Task: estimate the Boltzmann transport with scattering in proportion to the density of states (r2SCAN's bands fitted to HSE06's, with spin-orbit coupling) result for Ba₂ZnSb₂ (Ibam, #72) (temperature: 600, bands: hse06, doping: 19).
Answer: Seebeck coefficient at 600 K and an electron concentration of 10¹⁹ cm⁻³ (scattering rate proportional to the DOS) -350 μV K⁻¹ and thermoelectric power for 10¹⁹ holes/cm³ at 600 K in the DOS scattering model 285 μV K⁻¹